Calculated properties

r2SCAN+rVV10 predicts that P63/mmc C(0001) on P6/mmm YGa2(0001) has an ideal work of separation (W_sep) of 1.91 J/m², a closest atomic contact across the interface of 2.64 Å and a work function difference (C minus YGa₂) of 0.341 eV.

HSEsol gives triclinic CaAg₇BeIn₂₃As₁₆Se₁₆ (space group #1) a net magnetization of 0.0 μ_B/atom.

r2SCAN+rVV10 predicts that orthorhombic Li(NH₃)BH₄ (space group #62) has an electron effective mass m* of 0.76 m₀.

DFT-r2SCAN predicts that monoclinic Zn₂Pd₃O₈ (zinc palladium oxide) (space group #12) has a shear modulus G of 30.3 GPa, an E-modulus of 85.0 GPa, a Poisson's ratio of 0.40, a ρ of 6.57 g cm⁻³, a bulk modulus of elasticity of 142 GPa and an AU of 40.

r2SCAN + SOC gives holes in AgCd2GaSe4 (space group I-42m) (remark: The undoped crystal's own electrons and holes change the coefficient by 10 μV/K or more up to 10¹⁸ per cm³ at 900 K, and the second set's often at heavier doping and lower temperature too. Those values hang on the gap, and on giving electrons and holes the same relaxation time. r2SCAN usually makes a gap too narrow. HSE06 gives these bands a gap of 1.39 eV) an absolute Seebeck coefficient S(T = 300 K) at doping level N = 1e+18 cm⁻³ of 476 μV/K, an absolute Seebeck coefficient S(T = 300 K) at doping level N = 1e+19 cm⁻³ of 287 μV/K, an absolute Seebeck coefficient S(T = 300 K) at doping level N = 1e+20 cm⁻³ of 141 μV/K and an absolute Seebeck coefficient S(T = 300 K) at doping level N = 1e+21 cm⁻³ of 63 μV/K.

DFT-r2SCAN predicts that orthorhombic SrV₂O₆ (strontium vanadium oxide) (space group #21) has a strongest IR peak position of 711 cm⁻¹, an absolute infrared intensity of the most intense band of 1729 km/mol, a summed IR intensity ΣI_IR of 8176 km/mol and a highest longitudinal-optic (LO) polar mode frequency of 1043 cm⁻¹.

DFT-r2SCAN predicts that Pd4InGa5 (space group Cm) (+4.5% shear strain between [010] and [100]) has a mean NN distance of 2.566 Å, a minimum first-shell coordination distance d_min of Ga of 2.527 Å and a longest Ga–neighbour distance in the first coordination sphere of 3.172 Å.

DFT-HSE06 gives P on Si's site in Sr2GaSiP (space group P21/m) (remark: further charges may be stable) a (+/0) defect level above the top of the valence band of 0.43 eV and a (+/0) defect level below the bottom of the conduction band of 0.01 eV.

DFT-r2SCAN predicts that orthorhombic intermetallic V₅Co (space group #65) has an intensity reflection coefficient at 450 nm of 54 %, an intensity reflection coefficient at 550 nm of 58 %, an intensity reflection coefficient at 633 nm of 61 % and an intensity reflection coefficient at 650 nm of 62 %.

r2SCAN+rVV10 with HSE06 band edges gives silver aluminum selenide (101) [I4̄2d]/copper indium diselenide (101) [I4̄2d] (remark: not checked against measurements) a hole barrier from AgAlSe₂ into CuInSe₂ of -0.76 eV and an electron barrier from CuInSe₂ into AgAlSe₂ of 0.82 eV.

DFT-PBEsol gives tetragonal intermetallic Ta₃Mn₂Pd (space group #123) a V/N of 15 Å^3/atom.

DFT-r2SCAN predicts that hexagonal LaHfGe₃ (lanthanum hafnium germanide) (space group #194) has an electric field gradient (EFG) Vzz at lanthanum nuclei of 3.57 ×10²¹ V/m², a La quadrupolar asymmetry parameter ηQ of 0.00, a La quadrupolar coupling constant CQ (absolute value) of 17.8 MHz, a highest ν_NQR(La) of 3.81 MHz, an electric field gradient (EFG) Vzz at hafnium nuclei of -11.7 ×10²¹ V/m² and a Hf quadrupolar asymmetry parameter ηQ of 0.00.

DFT-HSE06 gives TlHoSe2 (space group R-3m) (remark: 4f levels left out) a theoretical minimum vertical gap between the valence and conduction bands of 2.54 eV, a theoretical fundamental gap including spin–orbit effects of 1.56 eV and a theoretical smallest direct gap including spin–orbit coupling (SOC) of 2.38 eV.

DFT-PBEsol gives BaAl2ZrO6 (space group P4/mmm) a V/N of 10 Å^3/atom.

r2SCAN+rVV10 predicts that orthorhombic LiTl₂MgCl₅ (lithium thallium magnesium chloride) (space group #36) has an electric field gradient (EFG) Vzz at lithium nuclei of 0.104 ×10²¹ V/m², a Li quadrupolar asymmetry parameter ηQ of 0.61, a Li quadrupolar coupling constant CQ (absolute value) of 0.100 MHz, a highest ν_NQR(Li) of 0.053 MHz, an electric field gradient (EFG) Vzz at magnesium nuclei of 0.65 ×10²¹ V/m² and a Mg quadrupolar asymmetry parameter ηQ of 0.95.

DFT-r2SCAN gives tetragonal SrPd₄SbP₂ (space group #123) an absorption cross section per unit volume of a small sphere in water from 400 to 700 nm of 24 μm²/μm³ and an absorption cross section per unit volume of a small sphere in water from 700 to 1350 nm of 8.9 μm²/μm³.

HISS gives tetragonal CO₂ (space group #136) (at 4 GPa) an electron effective mass m* of 0.88 m₀.

r2SCAN+rVV10 predicts that triclinic C₂₆H₂₆Cu₂N₈O₈ (space group #2) has a magnetisation μ0M of 0.034 T.

DFT-r2SCAN predicts that the (01-11) surface of Ti4Co7Ge (space group P-3m1) has a work function of 3.9 eV.

r2SCAN+rVV10 gives rhombohedral RbLaIn₂Br₆ (rubidium lanthanum indium bromide) (space group #146) an electron effective mass in the ab plane of 32 m₀ and an electron effective mass along c of 45 m₀.

RPBE predicts that Sm2Mn3Sb4S12 (space group C2/m) has an E_form of -0.7 eV per atom.

HSE06 + SOC gives the AlₓGa₁₋ₓP (x = 0.25)–AlₓGa₁₋ₓP (x = 0.625) heterointerface, strained to Al₀.₂₅Ga₀.₇₅P (001) an electron barrier from Al₀.₂₅Ga₀.₇₅P into Al₀.₆₂₅Ga₀.₃₇₅P of -0.238 eV, a hole barrier from Al₀.₂₅Ga₀.₇₅P into Al₀.₆₂₅Ga₀.₃₇₅P of 0.217 eV, a theoretical band gap of Al₀.₂₅Ga₀.₇₅P of 2.239 eV and a theoretical band gap of Al₀.₆₂₅Ga₀.₃₇₅P of 2.218 eV.

DFT-r2SCAN gives tetragonal Ba₂In₇Ge (barium indium germanide) (space group #115) a net magnetization of 0.0 μ_B/atom.

r2SCAN+rVV10 predicts that strontium fluoride (111) [Fm3̄m]/SrGd₂O₄ (100) [Pnma], coincidence cell 3 has an ideal work of separation (W_sep) of 0.450 J/m², a closest atomic contact across the interface of 2.34 Å and an interface dipole of 0.610 eV.

DFT-HSE06 predicts that a missing O atom in CaGeO₃ perovskite (space group #62) (site 8d at 0.21 0.54 0.71) (remark: further charges may be stable) has a (2+/0) defect level above the top of the valence band of 3.14 eV and a (2+/0) defect level below the bottom of the conduction band of 0.74 eV.

DFT-PBEsol predicts that orthorhombic CdSnGeO₄ (space group #26) has a lowest q = 0 optical phonon frequency ν_opt (minus sign if imaginary) of 68.43 cm⁻¹.

r2SCAN+rVV10 gives tetragonal intermetallic CdSnBi₂ (space group #122) a shear modulus G of 14 GPa and an E-modulus of 36 GPa.

r2SCAN+rVV10 gives hexagonal RaCaAs₂ (radium calcium arsenide) (space group #187) an E_form of -1.2 eV per atom.

DFT (LDA) gives Ba2CaPbS4 (space group P2/m) a V/N of 27 Å^3/atom.

DFT-r2SCAN gives monoclinic Rb₂VBr₄I₂ (space group #12) a maximum atom-resolved spin moment of 1.118 Bohr magnetons.

DFT-PBEsol gives trigonal intermetallic La₃Pb₂Ga (space group #164) a density of states within about 0.2 eV of the Fermi energy of 0.988 states/eV per atom.

DFT-r2SCAN gives Sr5In2N4 (space group Cmce) (remark: metallic, and in good metals electrons carry most of the heat) a K/μ of 1.53, a longitudinal acoustic velocity of 4.72 km/s, a transverse elastic wave velocity vt of 2.79 km/s, an average sound velocity of 3.09 km/s, a Debye temperature (ΘD) of 327 K and a glass limit of κ_lat of 0.72 W m-1 K-1.